YMgCrS4 in Imma, No. 74 by r²SCAN → ratio of bulk to shear moduli (K/G) 2.51, speed of longitudinal sound waves 5.85 km s⁻¹, transverse sound velocity 2.98 km s⁻¹, average sound velocity 3.34 km s⁻¹, θ_Debye 357 K, minimum lattice thermal conductivity 0.84 W m-1 K-1
CuH10C10P2O2I in C2, No. 5 by r2SCAN+rVV10 → ratio of bulk to shear moduli (K/G) 2.64, speed of longitudinal sound waves 2.89 km s⁻¹, transverse sound velocity 1.45 km s⁻¹, average sound velocity 1.63 km s⁻¹, θ_Debye 211 K, minimum lattice thermal conductivity 0.61 W m-1 K-1
SrMgFe(PO4)2 in P-1, No. 2 by r2SCAN+U → ratio of bulk to shear moduli (K/G) 2.14, speed of longitudinal sound waves 6.13 km s⁻¹, transverse sound velocity 3.29 km s⁻¹, average sound velocity 3.67 km s⁻¹, θ_Debye 479 K, minimum lattice thermal conductivity 1.4 W m-1 K-1
CsPt2Se3 in R-3m, No. 166 by r2SCAN+rVV10 → ratio of bulk to shear moduli (K/G) 2.01, speed of longitudinal sound waves 2.68 km s⁻¹, transverse sound velocity 1.47 km s⁻¹, average sound velocity 1.64 km s⁻¹, θ_Debye 161 K, minimum lattice thermal conductivity 0.34 W m-1 K-1
Ag2NiGaF7 weberite by r2SCAN+U → ratio of bulk to shear moduli (K/G) 3.16, speed of longitudinal sound waves 4.66 km s⁻¹, transverse sound velocity 2.20 km s⁻¹, average sound velocity 2.47 km s⁻¹, θ_Debye 313 K, minimum lattice thermal conductivity 0.91 W m-1 K-1
wurtzite AlSb in P63mc by r2SCAN+rVV10 → ratio of bulk to shear moduli (K/G) 1.82, speed of longitudinal sound waves 4.84 km s⁻¹, transverse sound velocity 2.73 km s⁻¹, average sound velocity 3.03 km s⁻¹, θ_Debye 293 K, minimum lattice thermal conductivity 0.60 W m-1 K-1 [measured: AlSb (F-43m): longitudinal speed of sound 4.91 km/s, transverse speed of sound 2.84 km/s; AlSb (zincblende, F-43m): Debye temperature 292 K (300 K)]
ordered La3SbTe1.5S0.5 in C2/m, No. 12 by r2SCAN+rVV10 (remark: metallic, and in good metals electrons carry most of the heat) → ratio of bulk to shear moduli (K/G) 1.87, speed of longitudinal sound waves 4.08 km s⁻¹, transverse sound velocity 2.28 km s⁻¹, average sound velocity 2.54 km s⁻¹, θ_Debye 236 K, minimum lattice thermal conductivity 0.47 W m-1 K-1
CaSc6Se8 in Fm-3m by r²SCAN (remark: metallic, and in good metals electrons carry most of the heat) → ratio of bulk to shear moduli (K/G) 1.50, speed of longitudinal sound waves 5.46 km s⁻¹, transverse sound velocity 3.24 km s⁻¹, average sound velocity 3.59 km s⁻¹, θ_Debye 382 K, minimum lattice thermal conductivity 0.85 W m-1 K-1